First-principles data

r2SCAN run on tetragonal MgCu₂GeSe₄ [No. 121] finished: unit cell volume = 361.8 Å³, number of formula units Z = 2
r2SCAN run on orthorhombic MgRhZn [No. 74] finished: volume of the unit cell (12 atoms) = 187.2 Å³, volume per atom = 15.60 Å³
PBE run on orthorhombic TlScTi₂S₆ [No. 25] finished: unit cell volume (Z = 1) = 223.9 Å³
r2SCAN+D4 run on Hg3Bi4 [R-3m] finished: cell volume V (hexagonal axes) = 668.6 Å³, number of formula units Z = 3
r2SCAN run on Ni [Fm-3m] finished: volume of the unit cell (4 atoms) = 42.18 Å³
revTPSS run on orthorhombic HfMnP [No. 62] finished: volume of the conventional unit cell = 166.8 Å³, number of atoms in the cell = 12
PBEsol run on monoclinic GeSiP₂ [No. 8] finished: unit cell volume = 132.9 Å³, number of formula units Z = 2, volume per atom = 16.61 Å³
PBE run on Pb2ZrTiO6 [Amm2] finished: volume of the unit cell (20 atoms) = 287.1 Å³
GFN1-xTB (tight binding) run on SiC [Imm2] finished: unit cell volume (Z = 10) = 233.2 Å³, volume per atom = 11.66 Å³
r2SCAN run on orthorhombic Pr₂Co₂Al [No. 71] finished: unit-cell volume = 209.9 Å³, number of formula units Z = 2, volume per atom = 20.99 Å³
r2SCAN run on tetragonal FeNiAl₂ [No. 123] finished: cell volume V (Z = 1) = 47.04 Å³, volume per atom = 11.76 Å³
HSE06 run on tetragonal Ba₄Zr₃TiO₁₂ [No. 123] finished: conventional cell volume = 284.4 Å³, number of formula units Z = 1